tetragonal Pt-Ni compound Pt₈Ni [I4/mmm]; r²SCAN; volume of the conventional unit cell: 267.7 Å³; number of atoms in the cell: 18
trigonal Ni₆Co₂O₉ (nickel cobalt oxide) [P-31m]; HSE06; volume of the conventional unit cell: 155.7 Å³; number of atoms in the cell: 17
tetragonal LiBO₂; r²SCAN; volume of the conventional unit cell: 114.1 Å³; number of formula units Z: 4; volume per atom: 7.130 Å³
hexagonal Ta-Mn-Sn compound Ta₃Mn₃Sn₂ [P-6m2]; MACE-MPA-0 (machine-learned potential); volume of the conventional unit cell (8 atoms): 138.1 Å³; volume per atom: 17.26 Å³
Ta3TiV6Cu2 [R3m]; PBEsol; volume of the conventional unit cell (hexagonal axes, 36 atoms): 511.0 Å³
orthorhombic Ag-Ni-Sn compound Ag₂NiSn [Pmm2]; PBEsol; volume of the conventional unit cell: 129.3 Å³; number of formula units Z: 2; volume per atom: 16.17 Å³
hexagonal SnSi₂ (tin silicide) [P6/mmm]; GFN1-xTB (tight binding); volume of the conventional unit cell: 51.28 Å³; number of formula units Z: 1
Rb2KFeF6 [Fm-3m]; PET-OMat-S (machine-learned potential); volume of the conventional unit cell (40 atoms): 735.4 Å³
LiNbO3-type FeGaO₃ [R3c]; HSE06; volume of the conventional unit cell (hexagonal axes): 295.8 Å³; number of atoms in the cell: 30; volume per atom: 9.860 Å³
Ca2Mg10AlGa3 [C2]; PBEsol; volume of the conventional unit cell: 731.8 Å³; number of formula units Z: 2
trigonal TaNb₂Te₂Se₄ [P3m1]; r2SCAN+rVV10; volume of the conventional unit cell: 223.7 Å³; number of formula units Z: 1
tetragonal Sr-La-Mg compound SrLa₃Mg₄ [P4/mmm]; PET-OMat-S (machine-learned potential); volume of the conventional unit cell: 259.5 Å³; number of formula units Z: 1; volume per atom: 32.44 Å³
rock-salt LaS [Fm-3m]; r²SCAN; volume of the conventional unit cell: 204.2 Å³; number of formula units Z: 4
tetragonal Cu-Al compound Cu₁₃Al₃ [P4/mmm]; r²SCAN; volume of the conventional unit cell: 190.7 Å³; number of atoms in the cell: 16
berlinite-type GaPO₄; LDA; volume of the conventional unit cell (18 atoms): 220.8 Å³; volume per atom: 12.26 Å³
tetragonal BaGa₂ZrO₆ (barium gallium zirconium oxide) [P4/mmm]; r²SCAN; volume of the conventional unit cell: 113.0 Å³; number of formula units Z: 1
trigonal Ga₂AlN₂P [P3m1]; r²SCAN; volume of the conventional unit cell (12 atoms): 164.4 Å³
triclinic C₂₀H₁₆Br₂ [P-1]; rVV10; volume of the conventional unit cell (38 atoms): 388.5 Å³; volume per atom: 10.22 Å³
orthorhombic FePt₁₅Se₁₆ (iron platinum selenide) [Fmm2]; r²SCAN; volume of the conventional unit cell (128 atoms): 2762 Å³
tetragonal Cd-Co compound Cd₄Co [I4/m]; HSE06; volume of the conventional unit cell: 188.4 Å³; number of formula units Z: 2
MnCuV2O7 [C2]; PBE; volume of the conventional unit cell (Z = 2): 282.0 Å³; volume per atom: 12.82 Å³
Ti4CrMoFe2 [P4/mmm]; r²SCAN (remark: doubtful: the cells may be in different spin or electronic states, so their differences needn't come from the stated change); volume of the conventional unit cell (Z = 1): 109.9 Å³; volume per atom: 13.74 Å³
tetragonal In₂TeS₄ [I4/m]; r2SCAN+rVV10; volume of the conventional unit cell: 357.8 Å³; number of atoms in the cell: 14
rhombohedral MgZnO₂ (magnesium zinc oxide) [R-3m]; r²SCAN; volume of the conventional unit cell (hexagonal axes): 228.2 Å³; number of formula units Z: 6